{"compound": "SbAsClF7", "space_group": "P-1", "method": "r2SCAN+D4", "unit-cell volume [Å³]": 342.6, "number of atoms in the cell": 20}
{"compound": "Fe2SSe", "space_group": "P-6m2", "method": "r2SCAN+SOC", "unit-cell volume (4 atoms) [Å³]": 53.00}
{"compound": "cadmium chloride", "space_group": "R-3m", "method": "r2SCAN+D3(BJ)", "unit-cell volume (hexagonal axes) [Å³]": 222.1, "number of atoms in the cell": 9}
{"compound": "Ti2TaSb", "space_group": "Fm-3m", "method": "r²SCAN", "unit-cell volume (16 atoms) [Å³]": 279.2}
{"compound": "CoAu2Mo2Te5", "space_group": "P21/m", "method": "r2SCAN+rVV10", "unit-cell volume (Z = 8) [Å³]": 1844}
{"compound": "rock-salt tin arsenide", "space_group": "Fm-3m", "method": "PW91", "unit-cell volume (8 atoms) [Å³]": 194.9}
{"compound": "Nb4VGe3", "space_group": "I4/mcm", "method": "r²SCAN", "unit-cell volume (Z = 4) [Å³]": 513.3}
{"compound": "Ag2GeSe2Te", "space_group": "Imm2", "method": "PET-OMAD-S (machine-learned potential)", "unit-cell volume [Å³]": 321.6, "number of atoms in the cell": 12, "volume per atom [Å³]": 26.80}
{"compound": "Fr2Ti2O5", "space_group": "C2/m", "method": "r2SCAN+U", "unit-cell volume (Z = 2) [Å³]": 337.1, "volume per atom [Å³]": 18.73}
{"compound": "uranium trialuminide", "space_group": "Pm-3m", "method": "rev-vdW-DF2", "unit-cell volume (Z = 1) [Å³]": 77.44}
{"compound": "Mn2Sb3O10", "space_group": "C2/m", "method": "r2SCAN+rVV10", "unit-cell volume [Å³]": 346.8, "number of atoms in the cell": 30}
{"compound": "K3Nb2AsSe11", "space_group": "Cc", "method": "r2SCAN+rVV10", "unit-cell volume (Z = 4) [Å³]": 1878}
{"compound": "Mg2ScNi9", "space_group": "R-3m", "method": "r²SCAN", "unit-cell volume (hexagonal axes, 36 atoms) [Å³]": 453.7}
{"compound": "ScAlGa6O12", "space_group": "P1", "method": "PET-MAD-S 1.6 (machine-learned potential)", "unit-cell volume [Å³]": 213.3, "number of formula units Z": 1}
{"compound": "HgTaO3", "space_group": "Pm-3m", "method": "SevenNet-0 (machine-learned potential)", "unit-cell volume (Z = 1) [Å³]": 65.26}
{"compound": "3R-zirconium dichloride", "space_group": "R3m", "method": "r2SCAN+D3", "unit-cell volume (hexagonal axes) [Å³]": 192.7, "number of atoms in the cell": 9, "volume per atom [Å³]": 21.41}
{"compound": "ScZr2N3", "space_group": "P-3m1", "method": "SevenNet-0 (machine-learned potential)", "unit-cell volume [Å³]": 72.02, "number of formula units Z": 1}
{"compound": "KYCd2Te4", "space_group": "P-3m1", "method": "r2SCAN+rVV10", "unit-cell volume [Å³]": 279.9, "number of formula units Z": 1}
{"compound": "CaYPt2", "space_group": "P4/mmm", "method": "r²SCAN", "unit-cell volume [Å³]": 84.58, "number of atoms in the cell": 4}
{"compound": "CdZnGe2P4", "space_group": "I-4", "method": "r²SCAN", "unit-cell volume [Å³]": 338.6, "number of atoms in the cell": 16, "volume per atom [Å³]": 21.16}
{"compound": "magnesium hafnate", "space_group": "R-3", "method": "HSE", "unit-cell volume (hexagonal axes) [Å³]": 344.7, "number of formula units Z": 6}
{"compound": "NbAu", "space_group": "P4/nmm", "method": "r²SCAN", "unit-cell volume [Å³]": 71.12, "number of formula units Z": 2, "volume per atom [Å³]": 17.78}
{"compound": "Ca2VO4", "space_group": "Cmce", "method": "r2SCAN+U", "unit-cell volume (28 atoms) [Å³]": 332.1, "volume per atom [Å³]": 11.86}
{"compound": "CuGaSe2", "space_group": "P4/mmm", "method": "DFT-LDA", "unit-cell volume (Z = 1) [Å³]": 69.35, "volume per atom [Å³]": 17.34}
{"compound": "Fe13Co2", "space_group": "C2/m", "method": "EAM (force field)", "unit-cell volume (Z = 2) [Å³]": 349.2}
{"compound": "A15 V3Ge", "space_group": "Pm-3n", "method": "GGA-PBEsol", "unit-cell volume (8 atoms) [Å³]": 104.2}
{"compound": "bismuth antimonate", "space_group": "P21/c", "method": "PBE+D4", "unit-cell volume [Å³]": 366.0, "number of formula units Z": 4}
{"compound": "Ca3SiO", "space_group": "Pm-3m", "method": "MACE-MPA-0 (machine-learned potential)", "unit-cell volume [Å³]": 108.3, "number of formula units Z": 1, "volume per atom [Å³]": 21.66}
{"compound": "Co5Cu3Al7Si", "space_group": "R3m", "method": "r²SCAN", "unit-cell volume (hexagonal axes, 48 atoms) [Å³]": 567.8}
{"compound": "Mn7Pd9", "space_group": "I4/mmm", "method": "GGA-PBEsol", "remark": "not the ground state", "unit-cell volume (32 atoms) [Å³]": 460.1}
{"compound": "monoclinic zinc tungstate", "method": "GGA-PBEsol", "unit-cell volume (12 atoms) [Å³]": 131.6}
{"compound": "La4CoCl5", "space_group": "C2/m", "method": "HSE", "unit-cell volume (20 atoms) [Å³]": 650.9}